When Co2ZnSi (space group Fm-3m) is calculated with r2SCAN, the chroma C* is 6, the lightness L* is 75.4, the redness a* is -1, the yellowness b* is 6, the least plasma energy over polarisations is 3.78 eV and the ratio of the second-greatest to the greatest of the three principal plasma energies is 1.